Computed values

We ran PBE+D3(BJ) on NbPt2S2Te4 (P3m1) and found that its volume of the conventional unit cell (9 atoms) is 202.6 Å³.

We ran PBE+D3(BJ) on copper aluminum oxide (CuAlO2) (I-42d) and found that its volume of the conventional unit cell (Z = 4) is 176.2 Å³.

When HgMgTe2 (P63mc) is calculated with PET-OMAD-S (machine-learned potential), the volume of the conventional unit cell (8 atoms) is 271.6 Å³ and the volume per atom is 33.95 Å³.

When Sr3CaO12 (C2) is calculated with PBEsol, the volume of the conventional unit cell is 435.1 Å³ and the number of atoms in the cell is 32.

When palladium bromide (PdBr) (R-3m) is calculated with r²SCAN+rVV10, the volume of the conventional unit cell (hexagonal axes) is 262.9 Å³ and the number of formula units Z is 6.

When scandium niobium oxide (ScNbO4) (P-4m2) is calculated with LDA, the volume of the conventional unit cell (Z = 1) is 60.79 Å³ and the volume per atom is 10.13 Å³.

When cobalt aluminum oxide (Co4Al2O9) (P-3c1) is calculated with r²SCAN, the volume of the conventional unit cell is 253.8 Å³ and the number of atoms in the cell is 30.

We ran MACE-MPA-0 (machine-learned potential) on Pb2Zn2SSe3 (Pm) and found that its volume of the conventional unit cell (8 atoms) is 199.0 Å³ and its volume per atom is 24.88 Å³.

We ran PBE on half-Heusler YAuSn (F-43m) and found that its volume of the conventional unit cell is 305.7 Å³ and its number of formula units Z is 4.

We ran r²SCAN on orthorhombic Ca2Sn and found that its volume of the conventional unit cell (Z = 4) is 382.8 Å³.

When LaZn7 (Immm) is calculated with r²SCAN, the volume of the conventional unit cell (Z = 2) is 280.5 Å³ and the volume per atom is 17.53 Å³.

When chromium aluminum nitride (Cr4AlN3) (P63/mmc) is calculated with r²SCAN, the volume of the conventional unit cell is 168.0 Å³ and the number of atoms in the cell is 16.

When Cu2CdSiTe2Se2 (Fmm2) is calculated with r²SCAN+rVV10, the volume of the conventional unit cell is 792.6 Å³ and the number of formula units Z is 4.

When W4S4Te3Se (Cm) is calculated with PET-MAD-S 1.6+D3(BJ) (machine-learned potential), the volume of the conventional unit cell is 501.6 Å³, the number of formula units Z is 2 and the volume per atom is 20.90 Å³.

We ran PBEsol on potassium silver platinum fluoride (KAgPtF6) (P312) and found that its volume of the conventional unit cell (Z = 1) is 158.7 Å³.

We ran HSE12 on intermetallic TiIrRhIn (I-4m2) and found that its volume of the conventional unit cell is 122.8 Å³ and its number of atoms in the cell is 8.